Calculated properties

We ran r2SCAN+rVV10 on rhombohedral Gd2(C3H2O6)3·6H2O (0001) (R32) (outermost layer 3 H, subsurface 3 H, 3 O and Gd) and found that its cleavage energy per unit area is 46.1 meV/Å^2, its energy separation of unfilled surface states below the conduction-band bottom is 0.17 eV and its isotropic part of the surface stress tensor (positive for tension) is 0.4 N/m.

We ran r2SCAN+rVV10 on trigonal HfTi2Te6 (0001) (P-31m) (outermost layer 3 Te, subsurface HfTi2) and found that its cleavage energy per unit area is 22.6 meV/Å^2 and its isotropic part of the surface stress tensor (positive for tension) is 0.1 N/m.

We ran r2SCAN+rVV10 on the (001) surface of MnPS3 (C2/m) (ending in 3 S over P) and found that its cleavage energy per unit area is 17.6 meV/Å^2 and its isotropic part of the surface stress tensor (positive for tension) is 0.0 N/m.